{"formula": "Ca4Mg2Sb2S3", "sg": "P-3m1", "xc": "r²SCAN+rVV10", "total spin moment [μB per formula unit]": 0.00}
{"formula": "Ca2CdO3", "sg": "No. 63", "xc": "r2SCAN", "magnetic moment [μB per formula unit]": 0.00}
{"formula": "FeMnNi6", "sg": "No. 123", "xc": "LDA", "magnetic moment [μB/formula unit]": 9.17}
{"formula": "B2Co5Si", "sg": "No. 140", "xc": "r2SCAN", "remark": "the magnetic order is undecided", "magnetic moment [μB per formula unit]": 5.48}
{"formula": "Cr4CuTe8", "sg": "F-43m", "xc": "AM05", "remark": "another spin order may be lower", "net magnetic moment [μB per formula unit]": 10.49}
{"formula": "Gd4O12Zr3", "sg": "No. 2", "xc": "r2SCAN", "remark": "the magnetic order is undecided", "total spin moment [μB per formula unit]": 0.00}
{"formula": "CaMn2Sb2", "sg": "No. 11", "xc": "r2SCAN", "remark": "doubtful: it relaxed to a cell whose proportions differ from the given one's by over 8%; another spin order may be lower", "magnetic moment [μB/formula unit]": 8.42}
{"formula": "Fe6BSi2", "sg": "P-62m", "xc": "r²SCAN-L", "total spin moment [μB/formula unit]": 12.60}
{"formula": "potassium strontium carbonate fluoride", "sg": "No. 187", "xc": "r2SCAN", "magnetic moment [μB/formula unit]": 0.00}
{"formula": "As3Ga3HgSe2Zn", "sg": "No. 9", "xc": "r2SCAN", "total spin moment [μB per formula unit]": 0.00}
{"formula": "Fe3MnNi2Pt2", "sg": "No. 47", "xc": "r²SCAN+rVV10", "remark": "another spin order may be lower", "net magnetic moment [μB/formula unit]": 15.46}
{"formula": "Hg8Te", "sg": "No. 83", "xc": "r²SCAN+rVV10", "magnetic moment [μB/formula unit]": 0.00}